With MACE-MPA-0 (machine-learned potential), we obtain for tetragonal VCuRbN₂ [#115] a unit cell volume (Z = 1) of 84.02 Å³.

With r2SCAN, we obtain for ilmenite-type MnSnO3 [R-3] a unit cell volume (hexagonal axes, Z = 6) of 360.9 Å³.

Calculations on Tm4NiIn [F-43m] with r2SCAN yield a unit cell volume (Z = 16) of 2349 Å³.

Calculations on BSb [P42/mnm] with r2SCAN yield a unit cell volume (Z = 4) of 153.2 Å³.

With r2SCAN, we obtain for rhombohedral CoCu₃K₂O₆ [#166] a unit cell volume (hexagonal axes, Z = 3) of 522.7 Å³.

With EAM (force field), we obtain for monoclinic W₃Mo [#10] a unit cell volume of 63.49 Å³, a number of formula units Z of 1 and a volume per atom of 15.87 Å³.

Calculations on monoclinic KCsSe₃ [#8] with PET-OMat-S+D3(BJ) (machine-learned potential) yield a unit cell volume (Z = 4) of 674.9 Å³.

With LDA, we obtain for monoclinic AlGa₅Sb₆ [#6] a unit cell volume (Z = 1) of 335.2 Å³.

Calculations on RbCeF5 [C2/c] with r2SCAN yield a unit cell volume of 465.1 Å³ and a number of atoms in the cell of 28.

Calculations on orthorhombic silicon monoselenide [#63] with r2SCAN+D4 yield a unit cell volume (Z = 4) of 197.8 Å³ and a volume per atom of 24.73 Å³.

Calculations on GaAl2In3P3Sb3 [Pmm2] with r2SCAN yield a unit cell volume of 325.2 Å³ and a number of atoms in the cell of 12.

Calculations on monoclinic AlGa₂InSb₄ [#8] with PET-OMat-S (machine-learned potential) yield a unit cell volume of 506.5 Å³ and a number of atoms in the cell of 16.